AlAsGaN [P3m1] by LDA+SOC -> unit cell volume 64.35 Å³, number of atoms in the cell 4
HgLa$_{4}$Pt$_{6}$Sn$_{8}$Zn [I-42m] by PET-MAD-S 1.6 (machine-learned potential) -> unit cell volume (40 atoms) 924.6 Å³, volume per atom 23.11 Å³
Co$_{2}$Ni [P-3m1] by r²SCAN -> unit cell volume 63.78 Å³, number of formula units Z 2, volume per atom 10.63 Å³
PtHfS4 [P-3m1] by r2SCAN+rVV10 -> unit cell volume 123.8 Å³, number of atoms in the cell 6, volume per atom 20.63 Å³
1T-tin disulfide by PET-OMat-S+D3(BJ) (machine-learned potential) -> unit cell volume (3 atoms) 67.82 Å³, volume per atom 22.61 Å³
La$_{8}$SSb$_{3}$Te$_{4}$ [R-3m] by r2SCAN+rVV10 -> unit cell volume (hexagonal axes, Z = 3) 1590 Å³, volume per atom 33.12 Å³
B$_{2}$NP [P3m1] by rev-vdW-DF2 -> unit cell volume 35.38 Å³, number of formula units Z 1
GaLaYZn [F-43m] by HSE12 -> unit cell volume 399.8 Å³, number of formula units Z 4
Cs3LiGe4 [Pnma] by r²SCAN -> unit cell volume 1129 Å³, number of formula units Z 4
beta1-Cu3Al [Fm-3m] by PET-OMAD-S (machine-learned potential) -> unit cell volume (16 atoms) 191.9 Å³
Cu$_{2}$Pt [P-3m1] by MACE-MPA-0 (machine-learned potential) -> unit cell volume 40.53 Å³, number of formula units Z 1
Mn2CoFeGe2 [P-6m2] by GGA-PBEsol -> unit cell volume (Z = 1) 70.63 Å³
bcc tantalum by r2SCAN+D3 -> unit cell volume 35.60 Å³, number of atoms in the cell 2
hcp holmium [P6$_{3}$/mmc] by PBEsol, at 300 K with vibrations, on the crystal relaxed again in that -> unit cell volume 59.60 Å³, number of atoms in the cell 2
double perovskite Cs2NaScF6 by r²SCAN -> unit cell volume (40 atoms) 686.8 Å³
GaLi$_{2}$Rh [F-43m] by GGA-PBEsol -> unit cell volume 210.1 Å³, number of atoms in the cell 16
HfN$_{4}$V$_{3}$ [R-3m] by GGA-PBEsol -> unit cell volume (hexagonal axes, 24 atoms) 220.6 Å³, volume per atom 9.193 Å³
BeGeZr [P6$_{3}$/mmc] by r²SCAN -> unit cell volume (6 atoms) 90.66 Å³
KO$_{3}$W [Pn-3] by r²SCAN -> unit cell volume 850.8 Å³, number of formula units Z 12
CoNi$_{2}$Ti$_{3}$ [Immm] by GGA-PBEsol -> unit cell volume 158.2 Å³, number of formula units Z 2, volume per atom 13.18 Å³
F$_{7}$GeY [Pmmn] by r2SCAN+rVV10 -> unit cell volume 210.8 Å³, number of formula units Z 2
AsGaInP [R3m] by GGA-PBE -> unit cell volume (hexagonal axes, 12 atoms) 301.1 Å³
Pb4Mg2S3Se3 [C2/m] by GGA-PBEsol -> unit cell volume (24 atoms) 587.0 Å³
SmPd2Sn [P63/mmc, hexagonal] by GGA-PBE -> unit cell volume 169.4 Å³, number of formula units Z 2